Ag1 Bi1 F6 Hg1 in P3 by GW (G0W0 from HSE06) -> calculated minimum direct energy gap 5.185 eV
Ag1 Al1 Se2 in P$\bar{4}$m2, (001) biaxial strain, ε = +1.5% by WC -> calculated minimum direct energy gap 0.594 eV; vs lab value: unstrained Ag1 Al1 Se2 (chalcopyrite, I-42d): band gap 2.55 eV
Bi4 S7 Sn1 in Cm, -4.5% [100] uniaxial strain, lateral dimensions fixed by HSE06 -> calculated minimum direct energy gap 0.838 eV, ΔE vs. the undeformed cell 9.426 meV per atom, uniaxial stress (tension positive) -2.542 GPa
As1 Cd1 N1 Th1 in R$\bar{3}$m, [11$\bar{2}$0] axis strained uniaxially by -0.75% by r2SCAN -> calculated minimum direct energy gap 0.882 eV
Au2CdI4 in I-42m by HSE06 -> calculated minimum direct energy gap 1.904 eV
Ag2 O3 in Fdd2, shear strain of +2.25% between the [010] and [001] directions by HSE06 -> calculated minimum direct energy gap 2.042 eV, ΔE vs. the undeformed cell 1.128 meV per atom, shearing stress (τ) 1.266 GPa
I4 Li1 Y1 in C2/m by LDA -> calculated minimum direct energy gap 2.127 eV
K2Tl3InBr6 in C2, +0.5% biaxial strain in the (001) plane by r2SCAN -> calculated minimum direct energy gap 2.889 eV
Cl1 O2 Rb1 in Cmcm, (001) biaxial strain, ε = -0.5% by MVS -> calculated minimum direct energy gap 3.575 eV
Pb4 S4 Te1 Zn1 in I4/m by HSE06 -> calculated minimum direct energy gap 1.759 eV
O4 Sc1 Ta1 in P2/m, 2D sheet, 3-layer by r2SCAN -> calculated minimum direct energy gap 4.031 eV
Sn2OBr2 in C2/m by HSE06 -> calculated minimum direct energy gap 3.110 eV